{"compound": "C₂₀H₁₃F₃N₂O₂", "space_group": "#2", "method": "r2SCAN+rVV10", "mean atoms-in-molecules (AIM) basin volume for C [Å^3]": 10.3, "mean atoms-in-molecules (AIM) basin volume for H [Å^3]": 6.3, "mean atoms-in-molecules (AIM) basin volume for O [Å^3]": 15.3, "mean atoms-in-molecules (AIM) basin volume for N [Å^3]": 10.8, "mean atoms-in-molecules (AIM) basin volume for F [Å^3]": 15.1}
{"compound": "T2-MgAl2C2", "space_group": "P-3m1", "system": "interstitial C", "method": "HSE", "charge-state transition level (-/2-) referenced to the VBM [eV]": 1.79, "charge-state transition level (-/2-) under the CBM [eV]": 0.70}
{"compound": "In2Ga4O9", "space_group": "P-3c1", "method": "AMSET without the carriers' screening of phonons (r2SCAN's bands fitted to HSE06's, with spin-orbit coupling)", "polar optical phonon (POP) fraction of intrinsic electron scattering at 900 K [%]": 98, "thermoelectric power factor (PF) anisotropy ratio, best/worst axis, with electron doping optimised for the best axis (AMSET, T = 900 K)": 1.2, "n-type PF_max at 900 K (AMSET, best axis) [μW/(cm K²)]": 3.1, "electrical conductivity σ calculated with AMSET for 10¹⁹ cm⁻³ electron doping at 900 K [S/cm]": 34, "μe (n = 10¹⁹ cm⁻³, 900 K, AMSET) [cm2/V·s]": 21}
{"compound": "Ba1 F4 Mn1", "space_group": "#36", "method": "PBE+U", "remark": "in its own antiferromagnetic order", "net magnetization [Bohr magnetons per atom]": 0.00}
{"compound": "Na2MnU2(C2O4)6·4H2O", "space_group": "P-1", "method": "r2SCAN+U", "11 component of the elastic stiffness tensor in Voigt notation [GPa]": 109, "12 component of the elastic stiffness tensor in Voigt notation [GPa]": 17.7, "13 component of the elastic stiffness tensor in Voigt notation [GPa]": 21.6, "22 component of the elastic stiffness tensor in Voigt notation [GPa]": 95.2, "23 component of the elastic stiffness tensor in Voigt notation [GPa]": 28.6, "33 component of the elastic stiffness tensor in Voigt notation [GPa]": 69.9}
{"compound": "As4 Ca2 Cu1 Rh3", "space_group": "#115", "method": "r²SCAN", "Rh–As nearest-neighbor distance [Å]": 2.44, "Cu–As nearest-neighbor distance [Å]": 2.50, "Ca–As nearest-neighbor distance [Å]": 3.24}
{"compound": "As3 Ba2 Pa1", "space_group": "#12", "method": "r2SCAN+rVV10", "formation energy per atom [eV atom⁻¹]": -1.38}
{"compound": "Ag1 Cd1 Cs1 S2", "space_group": "#66", "method": "r2SCAN+rVV10", "mean atomic volume [Å³/atom]": 27.7}
{"compound": "LaSn₃ (111) [Pm3̄m]/InSe (0001) [R3m] stack", "method": "r2SCAN+rVV10", "remark": "this method failed a lab check: work of separation", "W_sep [J m-2]": 0.46}
{"compound": "Br2 Cl1 In1", "space_group": "#5", "method": "r2SCAN+rVV10", "theoretical direct band gap [eV]": 3.36}
{"compound": "As1 Te3 Y3", "space_group": "#11", "method": "HSE06, intrinsic part, bands filled at 300 K", "spin Hall conductivity σSH from the HSE06 hybrid functional [ħ/e S/cm]": 25, "HSE06 spin Hall conductivity with spin polarization parallel to the spin current [ħ/e S/cm]": 22}
{"compound": "Cr3 Fe2 Mg1 O8", "space_group": "#160", "method": "r2SCAN+U", "crystallographic density Dx [g/cm3]": 4.71, "energy above the lowest-energy combination of other phases [meV atom⁻¹]": 11}
{"compound": "Ca3AsP", "space_group": "P21/c", "method": "r2SCAN + SOC", "remark": "The undoped crystal's own electrons and holes change the coefficient by 10 μV/K or more up to 10¹⁸ per cm³ at 900 K, and the second set's often at heavier doping and lower temperature too. Those values hang on the gap, and on giving electrons and holes the same relaxation time. r2SCAN usually makes a gap too narrow. HSE06 gives these bands a gap of 1.48 eV", "Seebeck coefficient α (undoped, direction of maximum σ, T = 600 K) [μV/K]": 950, "Seebeck coefficient α (undoped, direction of maximum σ, T = 900 K) [μV/K]": 644, "undoped Seebeck coefficient along the second-best conducting direction at 900 K [μV/K]": 263, "undoped Seebeck coefficient along the third-best conducting direction at 600 K [μV/K]": -638, "undoped Seebeck coefficient along the third-best conducting direction at 900 K [μV/K]": -500}
{"compound": "Al2 Ga2 Pr1", "space_group": "#139", "method": "r²SCAN", "imaginary part of the interband dielectric function at 3 eV": 18, "imaginary part of the interband dielectric function at 5 eV": 7.7}
{"compound": "In1 Sc1 Zr6", "space_group": "#123", "method": "r²SCAN", "average Sc Bader charge [e]": 1.18, "average Zr Bader charge [e]": 0.05, "average In Bader charge [e]": -1.47}
{"compound": "Cu1 Y2 Zn3", "space_group": "#25", "method": "r²SCAN", "mean atoms-in-molecules (AIM) basin volume for Y [Å^3]": 16.2, "mean atoms-in-molecules (AIM) basin volume for Cu [Å^3]": 20.6, "mean atoms-in-molecules (AIM) basin volume for Zn [Å^3]": 21.3}
{"compound": "Ge1 Mg2 S6 Sn1", "space_group": "#146", "method": "HSE", "effective mass of electrons [m_0]": 0.20}
{"compound": "In2 Te1", "space_group": "#12", "system": "biaxial ε∥ = -3%, (001) plane", "method": "HSE", "mean atomic volume [Å³/atom]": 29.9}
{"compound": "Ba2PdAu6Si", "space_group": "R-3m", "method": "r²SCAN", "11 component of the elastic stiffness tensor in Voigt notation [GPa]": 110, "12 component of the elastic stiffness tensor in Voigt notation [GPa]": 61.8, "13 component of the elastic stiffness tensor in Voigt notation [GPa]": 67.2, "33 component of the elastic stiffness tensor in Voigt notation [GPa]": 99.0, "44 component of the elastic stiffness tensor in Voigt notation [GPa]": 25.7, "14 component of the elastic stiffness tensor in Voigt notation [GPa]": -13.8}
{"compound": "3R-MoSSe", "space_group": "#160", "method": "GFN1-xTB (tight binding)", "remark": "doubtful: it relaxed to a cell whose proportions differ from the given one's by over 8%", "lowest optical phonon frequency at Γ (imaginary shown as negative) [cm⁻¹]": 170.3}
{"compound": "HfTi2Ir9", "space_group": "P-3m1", "method": "LDA", "formation energy per atom [eV atom⁻¹]": -0.74}
{"compound": "La12Ni6Sb", "space_group": "Im-3", "system": "(211) surface, no spin", "method": "r²SCAN", "γ_surf [J m-2]": 0.82}
{"compound": "Bi2 Ca1 Pd3", "space_group": "#12", "method": "r²SCAN", "46 component of the elastic stiffness tensor in Voigt notation [GPa]": -11.0}
{"compound": "MgF2", "space_group": "Imma", "method": "r²SCAN", "44 component of the elastic stiffness tensor in Voigt notation [GPa]": 2.2, "55 component of the elastic stiffness tensor in Voigt notation [GPa]": 22.1, "66 component of the elastic stiffness tensor in Voigt notation [GPa]": 11.9}
{"compound": "C₁₉H₁₆O", "space_group": "#9", "method": "r2SCAN+rVV10", "conduction-band density-of-states effective mass [m_0]": 2.9, "NC (300 K) [per cm³]": 1.3e+20, "energy difference between the first and second conduction bands [eV]": 0.37, "hole effective mass mp* [m_0]": 19, "density-of-states mass md* for holes [m_0]": 12, "NV (300 K) [per cm³]": 1.1e+21}
{"compound": "Ba2 Pt1 Si3", "space_group": "#25", "method": "r²SCAN", "11 component of the elastic stiffness tensor in Voigt notation [GPa]": 110, "12 component of the elastic stiffness tensor in Voigt notation [GPa]": 36.8, "13 component of the elastic stiffness tensor in Voigt notation [GPa]": 55.9, "22 component of the elastic stiffness tensor in Voigt notation [GPa]": 109, "23 component of the elastic stiffness tensor in Voigt notation [GPa]": 26.8, "33 component of the elastic stiffness tensor in Voigt notation [GPa]": 145}
{"compound": "Nb3 V2 W4", "space_group": "#164", "method": "r²SCAN", "volume-normalized absorption cross section of a small nanosphere in water (400–700 nm) [μm²/μm³]": 11, "volume-normalized absorption cross section of a small nanosphere in water (700–1350 nm) [μm²/μm³]": 4.3}
{"compound": "In2 Mn1 Ti6", "space_group": "#189", "method": "r²SCAN", "mean atoms-in-molecules (AIM) basin volume for Ti [Å^3]": 13.8, "mean atoms-in-molecules (AIM) basin volume for Mn [Å^3]": 22.0, "mean atoms-in-molecules (AIM) basin volume for In [Å^3]": 28.4}
{"compound": "In2 Pd3 Sc1", "space_group": "#164", "method": "r²SCAN", "formation energy per atom [eV atom⁻¹]": -0.78}
{"compound": "C₃₂H₂₆O₆", "space_group": "#2", "method": "r2SCAN+rVV10", "effective mass of electrons [m_0]": 3.20}
{"compound": "Ca4 O16 Pb1 Y7", "space_group": "#12", "system": "widely separated impurity pair", "method": "B1WC", "theoretical max. energy gap near EF [eV]": 2.880, "theoretical energy gap between occupied and unoccupied states [eV]": 2.880}
{"compound": "As1 Na3 Sb2 Sr3", "space_group": "#189", "method": "HSE", "theoretical bandgap [eV]": 1.61}